DFT results

When SrSnGeBr₆ (P4₂nm, #102) is calculated with r2SCAN+rVV10, the Ge-site Vzz is -1.00 ×10²¹ V/m², the ηQ(Ge) is 0.25, the absolute value of eQV_zz/h at the germanium nucleus is 4.76 MHz and the highest Ge NQR frequency is 0.789 MHz. We ran r2SCAN+rVV10 on NaBaAs₂ (Pnma, #62) and found that its Na-site Vzz is 1.07 ×10²¹ V/m², its ηQ(Na) is 0.93, its absolute value of eQV_zz/h at the sodium nucleus is 2.68 MHz, its highest Na NQR frequency is 1.52 MHz, its Ba-site Vzz is 6.50 ×10²¹ V/m² and its ηQ(Ba) is 0.78. When RuRh5Pt2 (I4/mmm) is calculated with r²SCAN, the Ru-site Vzz is -1.24 ×10²¹ V/m², the ηQ(Ru) is 0.00, the absolute value of eQV_zz/h at the ruthenium nucleus is 13.8 MHz and the highest Ru NQR frequency is 4.14 MHz. When Sr₂Zn₃In (Cm, #8) is calculated with r²SCAN, the In-site Vzz is 5.00 ×10²¹ V/m², the ηQ(In) is 0.28, the absolute value of eQV_zz/h at the indium nucleus is 93.4 MHz and the highest In NQR frequency is 15.5 MHz. When Y₃Mg₃PdZn₂ (P6̄2m, #189) is calculated with r²SCAN, the Pd-site Vzz is 1.14 ×10²¹ V/m², the ηQ(Pd) is 0.00, the absolute value of eQV_zz/h at the palladium nucleus is 18.2 MHz, the highest Pd NQR frequency is 5.45 MHz, the Zn-site Vzz is 0.83 ×10²¹ V/m² and the ηQ(Zn) is 0.00. We ran r2SCAN+rVV10 on TlReOBr₄ (C2/m, #12) and found that its Tl-site Vzz is -3.77 ×10²¹ V/m², its ηQ(Tl) is 0.98, its Re-site Vzz is -37.6 ×10²¹ V/m², its ηQ(Re) is 0.13, its absolute value of eQV_zz/h at the rhenium nucleus is 1763 MHz and its highest Re NQR frequency is 527 MHz. We ran r2SCAN+rVV10 on Y₄BBr₆ (Pbam, #55) and found that its B-site Vzz is 0.11 ×10²¹ V/m², its ηQ(B) is 0.75, its absolute value of eQV_zz/h at the boron nucleus is 0.105 MHz and its highest B NQR frequency is 0.057 MHz. When AgCuIn₂Te₄ (I4̄2m, #121) is calculated with r2SCAN+rVV10, the In-site Vzz is 0.043 ×10²¹ V/m², the ηQ(In) is 0.00, the absolute value of eQV_zz/h at the indium nucleus is 0.811 MHz, the highest In NQR frequency is 0.135 MHz, the Te-site Vzz is -26.7 ×10²¹ V/m² and the ηQ(Te) is 0.63. We ran r2SCAN+rVV10 on C₈H₂₀N₄P₂S₂ (P2₁/c, #14) and found that its P-site Vzz is 5.50 ×10²¹ V/m², its ηQ(P) is 0.10, its S-site Vzz is 18.8 ×10²¹ V/m², its ηQ(S) is 0.10, its absolute value of eQV_zz/h at the sulfur nucleus is 31.5 MHz and its highest S NQR frequency is 15.8 MHz. We ran r²SCAN on ScHfN₂ (P4/mmm, #123) and found that its Sc-site Vzz is 0.14 ×10²¹ V/m², its ηQ(Sc) is 0.00, its absolute value of eQV_zz/h at the scandium nucleus is 0.719 MHz, its highest Sc NQR frequency is 0.154 MHz, its Hf-site Vzz is -3.10 ×10²¹ V/m² and its ηQ(Hf) is 0.00. We ran r²SCAN on K₂(PF₆)F₂ (C2/m, #12) and found that its K-site Vzz is -2.22 ×10²¹ V/m², its ηQ(K) is 0.70, its absolute value of eQV_zz/h at the potassium nucleus is 3.23 MHz, its highest K NQR frequency is 1.74 MHz, its P-site Vzz is -1.05 ×10²¹ V/m² and its ηQ(P) is 0.07. When C₂₂H₁₀Br₂F₄ (P1̄, #2) is calculated with r2SCAN+rVV10, the Br-site Vzz is 84.8 ×10²¹ V/m², the ηQ(Br) is 0.10, the absolute value of eQV_zz/h at the bromine nucleus is 633 MHz and the highest Br NQR frequency is 317 MHz. We ran r²SCAN on Na2Ca3PbO6 (C2/m) and found that its Na-site Vzz is 0.50 ×10²¹ V/m², its ηQ(Na) is 0.08, its absolute value of eQV_zz/h at the sodium nucleus is 1.25 MHz, its highest Na NQR frequency is 0.624 MHz, its Pb-site Vzz is -8.30 ×10²¹ V/m² and its ηQ(Pb) is 0.49. When LaMg₉Rh₂ (I4₁/amd, #141) is calculated with r²SCAN, the La-site Vzz is -2.64 ×10²¹ V/m², the ηQ(La) is 0.00, the absolute value of eQV_zz/h at the lanthanum nucleus is 13.2 MHz, the highest La NQR frequency is 2.82 MHz, the Rh-site Vzz is -3.97 ×10²¹ V/m² and the ηQ(Rh) is 0.44. When C₁₆H₁₂N₂ (P2₁/c, #14) is calculated with r2SCAN+rVV10, the N-site Vzz is -7.71 ×10²¹ V/m², the ηQ(N) is 0.15, the absolute value of eQV_zz/h at the nitrogen nucleus is 3.81 MHz and the highest N NQR frequency is 3.00 MHz. When AgScSe₂ (P3̄m1, #164) is calculated with r²SCAN, the Ag-site Vzz is -0.80 ×10²¹ V/m², the ηQ(Ag) is 0.00, the Sc-site Vzz is -0.137 ×10²¹ V/m², the ηQ(Sc) is 0.00, the absolute value of eQV_zz/h at the scandium nucleus is 0.729 MHz and the highest Sc NQR frequency is 0.156 MHz. We ran r2SCAN+U on K2CoF6 (Fm-3m) and found that its K-site Vzz is 0.134 ×10²¹ V/m², its ηQ(K) is 0.00, its absolute value of eQV_zz/h at the potassium nucleus is 0.196 MHz, its highest K NQR frequency is 0.098 MHz, its Co-site Vzz is 14.8 ×10²¹ V/m² and its ηQ(Co) is 0.00. We ran r2SCAN+rVV10 on MgSiF6·6H2O (P21/c) and found that its Mg-site Vzz is 0.17 ×10²¹ V/m², its ηQ(Mg) is 0.56, its absolute value of eQV_zz/h at the magnesium nucleus is 0.819 MHz, its highest Mg NQR frequency is 0.233 MHz, its Si-site Vzz is 0.124 ×10²¹ V/m² and its ηQ(Si) is 0.56. When Sc₃InS₆ (R3, #146) is calculated with r²SCAN, the In-site Vzz is 2.52 ×10²¹ V/m², the ηQ(In) is 0.00, the absolute value of eQV_zz/h at the indium nucleus is 47.0 MHz and the highest In NQR frequency is 7.83 MHz. We ran r2SCAN+rVV10 on KNaNbCl₆ (P3̄1c, #163) and found that its K-site Vzz is -0.37 ×10²¹ V/m², its ηQ(K) is 0.69, its absolute value of eQV_zz/h at the potassium nucleus is 0.540 MHz, its highest K NQR frequency is 0.291 MHz, its Na-site Vzz is 0.27 ×10²¹ V/m² and its ηQ(Na) is 0.23. When MoRh2Cu (I4/mmm) is calculated with r²SCAN, the Mo-site Vzz is -0.35 ×10²¹ V/m², the ηQ(Mo) is 0.00, the absolute value of eQV_zz/h at the molybdenum nucleus is 0.188 MHz, the highest Mo NQR frequency is 0.056 MHz, the Rh-site Vzz is 0.95 ×10²¹ V/m² and the ηQ(Rh) is 0.00. We ran r2SCAN+rVV10 on CuAsO2 (P-1) and found that its Cu-site Vzz is -8.39 ×10²¹ V/m², its ηQ(Cu) is 0.17, its absolute value of eQV_zz/h at the copper nucleus is 44.6 MHz, its highest Cu NQR frequency is 22.4 MHz, its As-site Vzz is -26.0 ×10²¹ V/m² and its ηQ(As) is 0.61. When LiTlSr₂Br₆ (R3, #146) is calculated with r2SCAN+rVV10, the Li-site Vzz is 0.00 ×10²¹ V/m², the Tl-site Vzz is 4.72 ×10²¹ V/m² and the ηQ(Tl) is 0.00. We ran r²SCAN on VRuIr₂ (Ama2, #40) and found that its V-site Vzz is -1.84 ×10²¹ V/m², its ηQ(V) is 0.28, its absolute value of eQV_zz/h at the vanadium nucleus is 2.31 MHz, its highest V NQR frequency is 0.492 MHz and its Ru-site Vzz is -2.58 ×10²¹ V/m².